{"compound": "CuAl3", "space_group": "I4/mmm", "method": "DFT-LDA", "density of states within about 0.2 eV of the Fermi level [states/eV per atom]": 0.330, "mean Fermi velocity [10⁵ m/s]": 12.87}